Computed values

We ran DFT (PBEsol) on As2STe2 in Cm and found that its volume of the unit cell is 512.7 Å³, its number of formula units Z is 4 and its volume per atom is 25.63 Å³.
We ran r2SCAN meta-GGA on Sc2RuP in Amm2 and found that its volume of the unit cell (Z = 2) is 140.2 Å³ and its volume per atom is 17.52 Å³.